Simulation summary

According to full matrix elements in PBEsol, on HSE06's bands, BaZnO2 (barium zincate) [P3121] has an electron mobility from full matrix elements of 65 cm²/(V s).

At the r2SCAN level, Mg2AgGaSeS3 [Cm] shows an elastic Debye temperature of 278.2 K.

At the LDA level, Cs2GeCl5Br [I4mm] shows a mean electron mass of 0.74 m_e.

According to r2SCAN, SrYGa3 [Cmcm] has a colour CIELAB (L*) of 73, a colour CIELAB (a*) of 3, a colour CIELAB (b*) of 6 and a colour CIELAB (C*) of 7.

At the Boltzmann equation in the hybrid HSE06 level, behierite (tantalum borate) (temperature: 300) shows a mean lattice thermal conductivity at 300 K by the Boltzmann equation in HSE06 of 48.37 W/(m K), a lattice thermal conductivity in its worst direction at 300 K by the Boltzmann equation in HSE06 of 44.77 W/(m K), a ratio of the best direction's lattice thermal conductivity to the worst's at 300 K by the Boltzmann equation in HSE06 of 1.24, a mean width of the phonons, as a share of their frequency, at 300 K by the Boltzmann equation in HSE06 of 0.62 % and a share of the lattice thermal conductivity that is tunnelling between modes at 300 K by the Boltzmann equation in HSE06 of 0.94 %.

According to HSE06, RbLiPtF6 [P-31m] (remark: doubtful: it includes the strain energy of another functional's geometry) has an energy relative to the P312 order of 731.9 meV/atom.

According to r2SCAN, Zn4ZrTiO8 [C2/m] has an energy above hull of 76 meV/atom, a cohesive energy of 5.16 eV/atom and a density of 5.54 g/cm³.

At the r2SCAN level, La3BiO6 [R-3] shows an elastic constant (C15) of 2.5 GPa.